Calculated properties

Ac2O5C (space group Cmcm, orthorhombic) by r2SCAN → energy above hull 19 meV/atom, cohesive energy 6.62 eV/atom, density 7.13 g/cm³, formation energy with spin-orbit coupling -3.004 eV/atom
SnCuTbS3 (space group P2_1/m, monoclinic) by r2SCAN shifted to the HSE06 gap (remark: 4f levels left out) → calculated onset above band gap 0.43 eV, onset of direct absorption at 10 per μm 3.15 eV, direct absorption at 589 nm 0.00 per μm, efficiency of an ideal solar cell 0.5 μm thick by direct absorption 11.2 %